First-principles data

1. rhombohedral ZnSb2Te (#160): r2SCAN+D3(BJ) volume of the conventional unit cell (hexagonal axes, 12 atoms) 372.5 Å³
2. Ru2GeSi (P21): DFT-PBEsol volume of the conventional unit cell 107.9 Å³, number of atoms in the cell 8